First-principles data

PET-MAD-S 1.6 (machine-learned potential) predicts that HfZrSnSe6 (space group R3) (remark: doubtful: it includes the strain energy of another functional's geometry) has a ΔH_mix relative to HfSn2Se6 (R-3) and HfZr2Se6 (R-3) of 13.69 meV atom⁻¹.